Simulation summary

compound, method, remark, n-type SBH [eV], p-type SBH [eV]
CoAl on ZnO(10-10), r2SCAN with HSE06 band edges, this method failed its lab check, -0.12, 2.62